{"compound": "Mg6Pt5Au", "space_group": "Cmmm", "method": "DFT-r2SCAN", "reflectance (450 nm) [%]": 60, "reflectance (550 nm) [%]": 62, "reflectance (633 nm) [%]": 63, "reflectance (650 nm) [%]": 63}
{"compound": "cubic Pt2HfGa", "space_group": "Fm-3m, No. 225", "method": "DFT-r2SCAN", "reflectance (450 nm) [%]": 31, "reflectance (550 nm) [%]": 44, "reflectance (633 nm) [%]": 57, "reflectance (650 nm) [%]": 62}
{"compound": "rhombohedral Ge3Te4", "space_group": "R-3m, No. 166", "method": "r2SCAN+rVV10", "reflectance (450 nm) [%]": 59, "reflectance (550 nm) [%]": 59, "reflectance (633 nm) [%]": 51, "reflectance (650 nm) [%]": 50}
{"compound": "tetragonal MgPd15Bi4", "space_group": "P4/mmm, No. 123", "method": "DFT-r2SCAN", "reflectance (450 nm) [%]": 65, "reflectance (550 nm) [%]": 66, "reflectance (633 nm) [%]": 66, "reflectance (650 nm) [%]": 66}
{"compound": "HfTiRhIr", "space_group": "F-43m", "method": "DFT-r2SCAN", "reflectance (450 nm) [%]": 40, "reflectance (550 nm) [%]": 33, "reflectance (633 nm) [%]": 40, "reflectance (650 nm) [%]": 42}
{"compound": "hexagonal NdAuGe", "space_group": "P63mc, No. 186", "method": "DFT-r2SCAN", "reflectance (450 nm) [%]": 43, "reflectance (550 nm) [%]": 53, "reflectance (633 nm) [%]": 63, "reflectance (650 nm) [%]": 64}
{"compound": "triclinic HfTiNb4", "space_group": "P-1, No. 2", "method": "DFT-r2SCAN", "reflectance (450 nm) [%]": 53, "reflectance (550 nm) [%]": 56, "reflectance (633 nm) [%]": 64, "reflectance (650 nm) [%]": 66}
{"compound": "tetragonal SrPt2In7", "space_group": "I4/mmm, No. 139", "method": "DFT-r2SCAN", "reflectance (450 nm) [%]": 67, "reflectance (550 nm) [%]": 65, "reflectance (633 nm) [%]": 64, "reflectance (650 nm) [%]": 64}
{"compound": "rhombohedral Sc2CSe", "space_group": "R-3m, No. 166", "method": "DFT-r2SCAN", "reflectance (450 nm) [%]": 38, "reflectance (550 nm) [%]": 39, "reflectance (633 nm) [%]": 40, "reflectance (650 nm) [%]": 40}
{"compound": "monoclinic Y3Pd7P4", "space_group": "C2/m, No. 12", "method": "DFT-r2SCAN", "reflectance (450 nm) [%]": 44, "reflectance (550 nm) [%]": 42, "reflectance (633 nm) [%]": 44, "reflectance (650 nm) [%]": 44}
{"compound": "Mg3Ni2In4", "space_group": "C2/m", "method": "DFT-r2SCAN", "reflectance (450 nm) [%]": 66, "reflectance (550 nm) [%]": 66, "reflectance (633 nm) [%]": 68, "reflectance (650 nm) [%]": 69}
{"compound": "orthorhombic La2Pd5Pt5", "space_group": "Pmmm, No. 47", "method": "DFT-r2SCAN", "reflectance (450 nm) [%]": 59, "reflectance (550 nm) [%]": 60, "reflectance (633 nm) [%]": 62, "reflectance (650 nm) [%]": 62}
{"compound": "monoclinic Ca2Ir2InSn3", "space_group": "Cm, No. 8", "method": "DFT-r2SCAN", "reflectance (450 nm) [%]": 43, "reflectance (550 nm) [%]": 45, "reflectance (633 nm) [%]": 47, "reflectance (650 nm) [%]": 49}
{"compound": "trigonal Ag2Au4Zn9", "space_group": "P-3m1, No. 164", "method": "DFT-r2SCAN", "reflectance (450 nm) [%]": 71, "reflectance (550 nm) [%]": 70, "reflectance (633 nm) [%]": 74, "reflectance (650 nm) [%]": 74}
{"compound": "tetragonal Mg3Pt12Ge", "space_group": "P4/mmm, No. 123", "method": "DFT-r2SCAN", "reflectance (450 nm) [%]": 61, "reflectance (550 nm) [%]": 66, "reflectance (633 nm) [%]": 64, "reflectance (650 nm) [%]": 63}
{"compound": "hexagonal ZrTaNi6", "space_group": "P-6m2, No. 187", "method": "DFT-r2SCAN", "reflectance (450 nm) [%]": 63, "reflectance (550 nm) [%]": 60, "reflectance (633 nm) [%]": 57, "reflectance (650 nm) [%]": 57}
{"compound": "tetragonal HoCuAs2", "space_group": "P4/nmm, No. 129", "method": "DFT-r2SCAN", "reflectance (450 nm) [%]": 39, "reflectance (550 nm) [%]": 43, "reflectance (633 nm) [%]": 49, "reflectance (650 nm) [%]": 49}
{"compound": "triclinic Ag2Ga2Al3", "space_group": "P-1, No. 2", "method": "DFT-r2SCAN", "reflectance (450 nm) [%]": 78, "reflectance (550 nm) [%]": 79, "reflectance (633 nm) [%]": 80, "reflectance (650 nm) [%]": 80}
{"compound": "orthorhombic La2RhIn", "space_group": "Pnma, No. 62", "method": "DFT-r2SCAN", "reflectance (450 nm) [%]": 47, "reflectance (550 nm) [%]": 48, "reflectance (633 nm) [%]": 48, "reflectance (650 nm) [%]": 48}
{"compound": "tetragonal NiPtIn4", "space_group": "P4/mmm, No. 123", "method": "DFT-r2SCAN", "reflectance (450 nm) [%]": 57, "reflectance (550 nm) [%]": 49, "reflectance (633 nm) [%]": 56, "reflectance (650 nm) [%]": 58}
{"compound": "Zn3InGa3", "space_group": "P63/mmc", "method": "DFT-r2SCAN", "reflectance (450 nm) [%]": 86, "reflectance (550 nm) [%]": 86, "reflectance (633 nm) [%]": 86, "reflectance (650 nm) [%]": 86}
{"compound": "trigonal LaMgRh2Ga2", "space_group": "P-3m1, No. 164", "method": "DFT-r2SCAN", "reflectance (450 nm) [%]": 47, "reflectance (550 nm) [%]": 51, "reflectance (633 nm) [%]": 59, "reflectance (650 nm) [%]": 61}
{"compound": "hexagonal BaAl3", "space_group": "P63/mmc, No. 194", "method": "DFT-r2SCAN", "reflectance (450 nm) [%]": 55, "reflectance (550 nm) [%]": 54, "reflectance (633 nm) [%]": 57, "reflectance (650 nm) [%]": 57}
{"compound": "K3AgAu2Cl9", "space_group": "P-3m1", "method": "r2SCAN+rVV10", "reflectance (450 nm) [%]": 2, "reflectance (550 nm) [%]": 19, "reflectance (633 nm) [%]": 51, "reflectance (650 nm) [%]": 58}